Simulation summary

DFT-r2SCAN gives orthorhombic Y3NiSn7 (#38) a plasma energy of 3.39 eV, an rms band velocity at the Fermi level of 5.46 ×10⁵ m/s, a ρ·λ of 26.0 ×10⁻¹⁶ Ω m², a lowest plasma frequency ωp of 2.65 eV, a max. plasma freq. of 3.89 eV and a ρ × λ (best axis) of 20.0 ×10⁻¹⁶ Ω m².